Simulation summary

1. Bi6MgNb3O18 (space group P1): r2SCAN m* of holes at 10° from the a-axis 1.9 m0, effective mass of holes at 10° to the b-axis 8.8 m0
2. C23H38N2O (space group C2): r²SCAN+rVV10 hole effective mass at 7° from the c* axis 13 m0, hole effective mass along [010] 36 m0
3. CsSrTmBr6 (space group P312): r²SCAN+rVV10 hole effective mass m_h* in the (001) plane 14 m0, effective mass of holes in the c direction 6.5 m0
4. SrLa2TiN4 (space group Cmcm): r2SCAN a-axis hole mass m_h,a 1.1 m0, effective mass of holes in the c direction 2.5 m0, hole effective mass along [010] 30 m0
5. K2H2Se (space group C2/c): r2SCAN hole effective mass along a* 7.5 m0, hole effective mass along [010] 7.7 m0, effective mass of holes in the c direction 12 m0
6. SrCuMg(PO4)2 (space group P-1): r2SCAN a-axis hole mass m_h,a 2.7 m0
7. BaSrAm2O6 (space group P21/m): r2SCAN m* of holes at 15° from the a-axis 1.6 m0, hole effective mass at 15° from the c* axis 4.4 m0
8. Na2ZnSi2O6 (space group Fdd2): r2SCAN a-axis hole mass m_h,a 7.9 m0, hole effective mass along [010] 12 m0, effective mass of holes in the c direction 13 m0
9. TlSeO2F (space group P2_1/m): r²SCAN+rVV10 effective mass of holes in a direction inclined at 4° to [10−1] 1.1 m0, hole effective mass along [010] 2.5 m0, hole effective mass at 23° from the normal to the bc plane 2.9 m0
10. Na2Sr3CeS6 (space group C2/m): r²SCAN+rVV10 m* of holes at 3° from the a-axis 1.9 m0, hole effective mass along [010] 3.2 m0, hole effective mass at 3° from the c* axis 4.7 m0
11. CsLiCl2 (space group P4/nmm): r²SCAN+rVV10 hole effective mass m_h* in the (001) plane 0.83 m0
12. Rb3Rh2O4 (space group Cmcm): r2SCAN effective mass of holes in the c direction 3.4 m0, a-axis hole mass m_h,a 20 m0
13. C17H12O3S (space group P21): r²SCAN+rVV10 hole effective mass along [010] 7.0 m0, hole mass 12° off the c-axis 41 m0
14. CsCd2Zn2As3 (space group P4mm): r²SCAN+rVV10 hole effective mass m_h* in the (001) plane 0.45 m0, effective mass of holes in the c direction 3.9 m0
15. CuAlSe2 (space group P42/m): r²SCAN+rVV10 hole effective mass m_h* in the (001) plane 1.5 m0, effective mass of holes in the c direction 0.63 m0
16. TlVO2F2 (space group P21/m): r2SCAN hole effective mass along [010] 0.69 m0, hole effective mass at 10° from the normal to the bc plane 3.3 m0, hole mass 10° off the c-axis 8.8 m0